RbTl$_4$F$_5$ (I4/m)
functional: r2SCAN
enthalpy of formation: -2.0 eV per atom

NdIr$_4$B$_4$ (P4$_2$/n)
functional: r2SCAN
enthalpy of formation: -0.6 eV per atom

NaAg2AlH6 (Fm-3m)
functional: PET-MAD-S 1.6 (machine-learned potential)
enthalpy of formation: 0.4 eV per atom

ZrTi$_2$ (Cmcm)
functional: r2SCAN
enthalpy of formation: 0.1 eV per atom

CdGa$_4$Sb$_4$Se (R3m)
functional: HSE06
enthalpy of formation: -0.3 eV per atom

BaAu$_2$NbS$_4$ (P2$_1$)
functional: r2SCAN
enthalpy of formation: -1.1 eV per atom

CuAuSn (F-43m)
functional: LDA
enthalpy of formation: 0.0 eV per atom

TiCoPtAl (P4$_2$22)
functional: MACE-MPA-0 (machine-learned potential)
enthalpy of formation: -0.7 eV per atom

ScFeOs (Imma)
functional: r2SCAN
enthalpy of formation: -0.4 eV per atom

ZrAg$_2$In (Fm-3m)
functional: rev-vdW-DF2
remark: doubtful: it includes the strain energy of another functional's geometry
enthalpy of formation: -0.1 eV per atom

NbMoSe$_4$ (C2/m), free-standing 2D crystal, 1-layer
functional: r2SCAN+D3(BJ)
enthalpy of formation: -0.8 eV per atom

Pd3Au2SnAs2 (Cm)
functional: r2SCAN
remark: doubtful: it relaxed to a cell whose proportions differ from the given one's by over 8%
enthalpy of formation: -0.2 eV per atom